Task: estimate the r2SCAN result for Nb₁₄WRh in Cmmm.
Answer: theoretical E_g^SOC 0.00 eV

Task: estimate the HISS result for the (110) surface of Ca₃CuN₂O in P4/mmm (12.3-Å-thick slab).
Answer: near-Fermi-level density of states (DOS, window half-width ≈ 0.2 eV) 0.317 states/eV per atom

Task: estimate the r2SCAN result for MnPt₂ in I4₁/amd.
Answer: average formation energy E_f for a vacancy set 1.46 eV

Q: What does r2SCAN give for Au₉Sn in C2/m?
A: The n(Au 5d) per atom summed over filled states is 9.8, the Au 5d-band center vs. E_F (occupied states) is -4.40 eV, the n(Sn 5s) per atom summed over filled states is 1.7, the Sn 5s-band center vs. E_F (occupied states) is -7.31 eV, the n(Sn 5p) per atom summed over filled states is 2.8 and the Sn 5p-band center vs. E_F (occupied states) is -4.40 eV.

Task: estimate the r2SCAN result for Sr₂PdIn₂Sn₄ in I4/mmm.
Answer: DOS(E_F) 0.40 per eV per atom

Task: estimate the PBEsol result for NaLiSeO₄ in I-4.
Answer: volume per atom 15.0 Å3/atom

Task: estimate the DD-RSH-CAM result for Se vacancy in La2Ag2O2TeSe in P4mm.
Answer: E(2+/+) - E_VBM 0.49 eV, E_CBM - E(2+/+) 1.88 eV, E(+/0) - E_VBM 0.63 eV, E_CBM - E(+/0) 1.74 eV, E(0/-) - E_VBM 2.24 eV and E_CBM - E(0/-) 0.12 eV

Task: estimate the r2SCAN result for the Al_{Zn}–Cl_{S} center in cubic zinc sulphide (remark: the host may rearrange around Al_Zn–Cl_S(0)).
Answer: metastable E(+/0) - E_VBM 2.11 eV

Q: What does SevenNet-l3i5 (machine-learned potential) give for MgPbSn4Se6 in P2/m (+2.4% shear strain between [001] and [010]) (remark: without LO-TO splitting)?
A: The ω_max(Γ) is 193 cm⁻¹.

Task: estimate the r2SCAN result for C₃H₄AgN₃ in Pna2₁.
Answer: NLO coefficient d_powder 0.84 pm/V, maximum SHG coefficient d for parallel pump and harmonic polarizations 1.34 pm/V and Miller δ 0.082 pm/V

Task: estimate the r²SCAN+U result for chromium(III) arsenate in Imma (remark: without LO-TO splitting).
Answer: ω_max(Γ) 951 cm⁻¹

Q: What does r2SCAN give for DyCo2Si2 in I4/mmm?
A: The pressure coefficient of the highest-frequency mode is 5.6 cm-1/GPa, the mode gamma of the highest-energy phonon is 2.16, the minimum phonon Gruneisen parameter with a low-frequency cutoff of 50 cm-1 is 1.12 and the K is 159 GPa.

Task: estimate the r²SCAN+U result for Ag2MnF6 in P-3.
Answer: constant-volume specific heat capacity at 298 K 0.498 J g⁻¹ K⁻¹

Q: What does HSE06, on the structure from r²SCAN+rVV10 give for lithium titanyl phosphate in Pnma?
A: The optical dielectric constant ε_∞ calculated with HSE06 is 3.39.

Task: estimate the r2SCAN result for MnPd₃In₂ in P4/mmm.
Answer: modulus of the indium nuclear quadrupole coupling e²Qq/h 38.1 MHz and highest pure quadrupole resonance frequency of indium 6.35 MHz

Task: estimate the r2SCAN result for SrPdZn in Pnma.
Answer: volume per atom 22.2 Å3/atom

Q: What does r2SCAN give for a dilute As solute in L12 Ni3Ge in Pm-3m (remark: it replaces Ge; with a chemical potential of -0.98 eV for the replaced atom)?
A: The solution energy E_sol (elemental solute reference) is -0.60 eV.

Task: estimate the r2SCAN result for U₂Pd₂In in P4/mbm.
Answer: DOS(E_F) 0.97 per eV per atom

Task: estimate the PET-OMAD-S (machine-learned potential) result for Ti₂InN in P6₃/mmc (ε = -2.4% along [1-100], all other strain components zero).
Answer: E_strain 5.929 meV atom⁻¹ and uniaxial normal stress (compression negative) -6.089 GPa

Q: What does r2SCAN give for the (110) surface of BaSnS₂ in P2₁/c?
A: The specific surface energy is 0.33 J/m2.

Q: What does PET-OMAD-S (machine-learned potential) give for ordered Cu₂ZnSiSe₃.₅S₀.₅ in Pm?
A: The formation energy per atom is -0.41 eV atom⁻¹.

Task: estimate the r²SCAN+U result for CaTbMo₂O₈ in I-4.
Answer: effective mass of electrons in the (001) plane 4.2 mₑ and electron m* (∥ c) 17 mₑ

Q: What does r2SCAN give for Cr3Si on InAlAs2(110)?
A: The specific interface energy γ_i is 2.31 J/m2.

Task: estimate the DD-PBE0 result for NaCdF3 in R3c (+2% uniaxial strain along [11-20]).
Answer: theoretical lowest direct band-gap energy E_dir 8.297 eV and median energy of optical transitions 18.03 eV

Task: estimate the r²SCAN+rVV10 result for amorphous gallium-germanium-selenium (26 at.% Ga, 25 at.% Ge and 49 at.% Se) (remark: a learned potential made the glass).
Answer: density ρ 4.865 g/cm³, elastic modulus (E) 42.596 GPa, average coordination number Z 3.260, mean bond length 2.478 Å and ΔE_form -0.354 eV atom⁻¹

Task: estimate the r2SCAN result for the Cd_{Ga}–Si_{Ga} center in gallium(III) nitride.
Answer: binding energy of the complex (positive means attraction) for Cd_{Ga}× + Si_{Ga}• -> (Cd_{Ga}–Si_{Ga})• 0.26 eV and binding energy of the complex (positive means attraction) for Cd_{Ga}′ + Si_{Ga}• -> (Cd_{Ga}–Si_{Ga})× 0.62 eV

Task: estimate the r2SCAN result for SrCuCrS₃ in Cmcm (temp. 600 K).
Answer: cubic anharmonic force as a percentage of the harmonic force at classical thermal displacements 29, four-phonon share of heat-carrying phonon scattering in per cent 18 and coherence contribution to lattice thermal conductivity in percent 12

Task: estimate the r2SCAN result for Zn₃GaAl in C2/m.
Answer: volume per atom 16.5 Å3/atom

Q: What does PET-MAD-S 1.6 (machine-learned potential) give for Ta₂NbAu in P4/mmm?
A: The single-crystal elastic constant C44 is 70.94 GPa, the Poisson's ratio (Voigt–Reuss–Hill average) is 0.345, the polycrystalline longitudinal sound velocity is 3.964 km s⁻¹, the isotropic aggregate V_S is 1.930 km s⁻¹ and the Debye temperature derived from elastic moduli is 247.9 K.

Q: What does r2SCAN give for the (110) surface of GdTl3 in Pm-3m (ending in half a plane of Tl over GdTl)?
A: The site-projected magnetic moment of the outermost Gd atoms is 7.24 Bohr magnetons.

Task: estimate the r²SCAN shifted to the HSE06 gap result for Zn₂(AsO₄)(OH) in Pnnm.
Answer: refractive index at 589 nm for light polarized along a 1.73, refractive index at 589 nm for light polarized along b 1.76 and index of refraction along c at a wavelength of 589 nm 1.74
As measured, it has a refractive index of 1.742 (adamite, at 589 nm, biaxial crystal).

Q: What does r²SCAN+rVV10 give for the (010) surface of LiC₂HO₂ in P-1 (9.4-Å-thick slab)?
A: The conduction band minimum below the vacuum level is 3.23 eV.